DFT results

Cu2HgZnBr6 (space group C2)
functional: r2SCAN+rVV10
magnetic moment: 0.00 μB per formula unit

CuTiS2 (space group R3m)
functional: optB86b-vdW
magnetic moment: 0.00 μB per formula unit